Computed values

[r2SCAN] InZr3N5 (C2/m): density = 6.28 g/cm³, energy above competing phases = 66 meV/atom, cohesive energy = 6.18 eV/atom
[HSE06] BaCaO2 (P4/mmm): density = 4.842 g/cm³, mean distance to the nearest neighbour = 2.611 Å, lattice constant a = 3.708 Å, lattice constant c = 5.223 Å, mean distance from the Ba site to its 6 nearest neighbours = 2.618 Å
[r2SCAN] BaVSe3 (Pm-3m): density = 5.617 g/cm³, mean distance to the nearest neighbour = 2.712 Å, lattice constant a = 5.009 Å, mean distance from the Se site to its 2 nearest neighbours = 2.505 Å
[r²SCAN+rVV10] a-Zn35.3Sn6Al4.6O54.1 (remark: a learned potential made the glass): density = 5.542 g/cm³, Young's modulus = 99.188 GPa, mean coordination of the cations = 4.418, mean bond length = 1.977 Å, formation energy = -1.770 eV/atom
[r²SCAN+rVV10] Cu3Ga2P4 (P-6m2): density = 4.95 g/cm³, energy above competing phases = 152 meV/atom, cohesive energy = 3.78 eV/atom, states at Fermi level = 0.20 per eV per atom
[r2SCAN] monoclinic InVO4 (C2/m): density = 4.60 g/cm³, energy above competing phases = 24 meV/atom, cohesive energy = 5.33 eV/atom; vs observed: InVO4 (phase not stated): density 4.61 g/cm³ (crystalline phase)
[r²SCAN+U+rVV10] NiCo2SnO6 (R3): density = 6.71 g/cm³, energy above competing phases = 98 meV/atom
[r²SCAN+rVV10] a-InGeTe (atomic ratio In:Ge:Te = 19:21:60) (remark: a learned potential made the glass): density = 5.613 g/cm³, Young's modulus = 25.367 GPa, mean coordination = 3.063, mean bond length = 2.803 Å, formation energy = -0.122 eV/atom
[r²SCAN+U] Ba2FeCrO5 (Ima2): density = 5.47 g/cm³, energy above competing phases = -17 meV/atom
[r²SCAN+U] BaCo2GeO6 (I4/mmm): density = 5.17 g/cm³, energy above competing phases = 275 meV/atom
[r2SCAN] K2UW2O10 (Pnma): density = 6.08 g/cm³
[r²SCAN+rVV10] a-Si–Al–Ca–O–N (19.3 at.% Si, 14.4 at.% Al, 10.1 at.% Ca, 28.1 at.% O and 28.1 at.% N) (remark: a learned potential made the glass): density = 2.956 g/cm³, Young's modulus = 146.877 GPa, mean coordination of the cations = 4.604, mean bond length = 1.990 Å, formation energy = -2.190 eV/atom